Computed values

DFT (PBEsol) predicts that PdTa2S6 in C2/m has a cell volume of 324.4 Å³ and a number of formula units Z of 2.
BEEF-vdW predicts that Mg₈Cu₅AuGe₂ in C2/m, monoclinic has a cell volume of 548.4 Å³, a number of formula units Z of 2 and a volume per atom of 17.14 Å³.
r2SCAN meta-GGA predicts that RhGe in P21/c has a cell volume of 116.6 Å³ and a number of formula units Z of 4.
r2SCAN meta-GGA predicts that Ti₄CoNi₃Si₄ in Pm, monoclinic has a cell volume of 155.1 Å³ and a number of atoms in the cell of 12.
DFT (PBE) gives hafnium(III) nitride (HfN) in P6₃/mmc, hexagonal a cell volume (4 atoms) of 46.98 Å³.
BEEF-vdW predicts that Cu3Ag in P4/nmm has a cell volume of 111.8 Å³ and a number of atoms in the cell of 8.
GAM gives Hg₂Zn₅Cd₃S₂Te₈ in P1, triclinic a cell volume (20 atoms) of 646.8 Å³.
r2SCAN meta-GGA gives MnCo₂As in I4̄, tetragonal a cell volume of 408.0 Å³ and a number of formula units Z of 8.
r2SCAN meta-GGA gives ScIn2S4 in Imma a cell volume (Z = 4) of 653.5 Å³ and a volume per atom of 23.34 Å³.
GFN1-xTB (tight binding) predicts that GaB5N4As2 in Amm2 has a cell volume of 298.2 Å³ and a number of formula units Z of 2.
r2SCAN meta-GGA predicts that YInSi in Cmcm, orthorhombic has a cell volume of 273.1 Å³ and a number of atoms in the cell of 12.
r2SCAN meta-GGA predicts that KBa2RuNb2O9 in P2/m has a cell volume (30 atoms) of 395.7 Å³.
r2SCAN meta-GGA gives A15 V3Si in Pm-3n a cell volume of 102.3 Å³ and a number of formula units Z of 2.
r2SCAN meta-GGA gives HfFe4Pd in F-43m a cell volume (24 atoms) of 328.4 Å³.
r2SCAN meta-GGA predicts that Zr7C4N2S2 in P-3m1 has a cell volume (Z = 1) of 217.1 Å³ and a volume per atom of 14.47 Å³.
DFT (PBE) gives tetragonal rutile tin(IV) oxide a cell volume (6 atoms) of 77.00 Å³.
DFT (PBEsol) predicts that AGS (AgGaS₂) in P3m1, trigonal has a cell volume of 73.90 Å³ and a number of atoms in the cell of 4.
DFT (PBEsol) predicts that thallium bismuth ditelluride (TlBiTe₂) in R3̄m, rhombohedral has a cell volume (hexagonal axes, 12 atoms) of 405.2 Å³.
PET-MAD-S 1.6 (machine-learned potential) predicts that Al3Ga3As4P2 in Cm has a cell volume of 528.0 Å³ and a number of atoms in the cell of 24.
GFN1-xTB (tight binding) predicts that molybdenum(III) sulfide (Mo₂S₃) in P2₁/m, monoclinic (remark: doubtful: it relaxed to a cell whose proportions differ from the given one's by over 8%) has a cell volume of 187.4 Å³ and a number of atoms in the cell of 10.
DFT (PBE) predicts that tetragonal germanium oxide has a cell volume (6 atoms) of 58.65 Å³.
rigid-ion Morse (force field) gives BaSrZr₂O₆ in I4̄2m, tetragonal a cell volume of 290.4 Å³ and a number of formula units Z of 2.
SevenNet-0 (machine-learned potential) predicts that PdPtGe in P4/nmm, tetragonal has a cell volume (6 atoms) of 96.82 Å³.
r2SCAN+rVV10 gives L10 CrPt a cell volume of 28.28 Å³ and a number of formula units Z of 1.
HSE06 hybrid DFT predicts that MgCu₂GeTeSe₃ in Cm, monoclinic has a cell volume of 388.0 Å³ and a number of atoms in the cell of 16.
DFT (PBEsol) gives In₅P₂As₂Sb in Cm, monoclinic a cell volume of 563.2 Å³, a number of formula units Z of 2 and a volume per atom of 28.16 Å³.
r2SCAN+rVV10 gives Ca₂HgI₄ in R3̄m, rhombohedral a cell volume (hexagonal axes) of 847.8 Å³, a number of atoms in the cell of 21 and a volume per atom of 40.37 Å³.
r2SCAN meta-GGA gives ScBiS3 in P21/m a cell volume of 259.9 Å³, a number of atoms in the cell of 10 and a volume per atom of 25.99 Å³.
r2SCAN meta-GGA predicts that NaFeO2 in Pna21 has a cell volume (Z = 4) of 215.0 Å³ and a volume per atom of 13.44 Å³.
r2SCAN meta-GGA predicts that BaSr₄Cu₂N₄ in P4/ncc, tetragonal has a cell volume (Z = 4) of 963.6 Å³.
r2SCAN+rVV10 gives HgGe₂Bi₂ in Pm, monoclinic a cell volume (80 atoms) of 2308 Å³.
r2SCAN meta-GGA predicts that RuRh in P6̄m2, hexagonal has a cell volume of 27.20 Å³ and a number of atoms in the cell of 2.